Simulation summary

Pd5AuP (P4/mmm)
functional: r2SCAN
average Bader charge of Pd: 0.01 e
average Bader charge of Au: -0.23 e
average Bader charge of P: 0.16 e

NiAu2CuSn2 (Immm, no. 71), +2.25% uniaxial strain along [001]
functional: vdW-DF2
atomic volume: 21 A^3/atom

cobalt sulphate (Pmn21, no. 31)
functional: r²SCAN+U
energy above the convex hull: 38 meV per atom
crystal density: 3.96 g/cm^3
expt.: CoSO4 (H0_9 type, Pnma): density 3.71 g/cm³

NbAgGa2 (P4/mmm, no. 123)
functional: r2SCAN
free-carrier plasma energy without interband screening: 4.96 eV
minimum unscreened ħω_p over polarizations: 4.82 eV
lowest volume plasmon energy E_p: 15.20 eV
solar absorptivity of the opaque material: 49 %
T_vis of a 10 nm film: 27 %
width of the energy range where the principal components of Re ε differ in sign: 0.00 eV

ferroelectric orthorhombic hafnium oxide (210) covered by copper aluminum disulfide (101)
functional: r²SCAN+rVV10 with HSE06 band edges
barrier height for holes going from CuAlS2 to HfO2: 3.11 eV
barrier height for electrons going from HfO2 to CuAlS2: 0.202 eV

Fe3SnGe2 (P6/mmm), neutral Ge vacancy, Ge-rich
functional: r2SCAN
remark: ends as Fe on Ge's site beside a vacancy of Fe
unrelaxed formation energy E_f: 2.11 eV
change in total magnetic moment: 0.8 Bohr magnetons

Sr2(CN2)F2 (P-3m1)
functional: r2SCAN
energy above the convex hull: 7 meV per atom
cohesive energy E_c: 5.59 eV/atom
crystal density: 3.57 g/cm^3

In5Se5Cl (P21/m, no. 11)
functional: r²SCAN+rVV10
electron DOS mass m_de: 0.90 m0
effective conduction band density of states (300 K): 2.1e+19 cm⁻³
splitting between the lowest and second-lowest conduction bands: 0.02 eV
effective hole mass: 0.92 m0
density-of-states mass m_d* for holes: 1.3 m0
effective density of states in the valence band at 300 K: 3.8e+19 cm⁻³

YBCO (Ba2YCu3O7)
functional: r²SCANh
remark: in its own antiferromagnetic order
magnetic moment: 0.0 μB per atom

BaTiP2S8 (P-3)
functional: r2SCAN
energy above the convex hull: 80 meV per atom
cohesive energy E_c: 4.05 eV/atom
crystal density: 3.14 g/cm^3

BiB3S6 (P1, no. 1)
functional: r2SCAN
electron DOS mass m_de: 1.7 m0
effective conduction band density of states (300 K): 5.4e+19 cm⁻³
splitting between the lowest and second-lowest conduction bands: 1.16 eV
effective hole mass: 1.3 m0
density-of-states mass m_d* for holes: 1.9 m0
effective density of states in the valence band at 300 K: 6.6e+19 cm⁻³

SmCrB4 (Pbam, no. 55)
functional: r2SCAN
total magnetic moment without the 4f contribution: 0.00 μB per formula unit

Fe4CoPd2Ni (I4/mmm, no. 139)
functional: SevenNet-l3i5 (machine-learned potential)
B_0: 155 GPa

GdCoC (P42/mmc, no. 131)
functional: r2SCAN
average Bader charge of Gd: 1.68 e
average Bader charge of Co: -0.05 e
average Bader charge of C: -1.63 e

Zr2Ir4GaSi3 (P-4m2)
functional: r2SCAN
ħω_p: 3.85 eV
Fermi velocity v_F (rms): 4.36 ×10⁵ m/s
resistivity–mean free path product (ρλ): 15.8 ×10⁻¹⁶ Ω m²
smallest intraband plasma frequency: 2.44 eV
largest principal plasma frequency: 4.38 eV
product of resistivity and electron mean free path along the most favourable axis: 12.4 ×10⁻¹⁶ Ω m²

PbFCl-type NdSeF
functional: r2SCAN
elastic modulus c11: 158 GPa
elastic modulus c12: 64.8 GPa
elastic modulus c13: 70.5 GPa
elastic modulus c33: 131 GPa
elastic modulus c44: 51.2 GPa
elastic modulus c66: 65.4 GPa